DFT results

compound & symmetry & method & calculated Eg (direct) [eV] \\
\hline
Zn₄BeSe₃Te₂ & Imm2 & HSE06 & 2.134 \\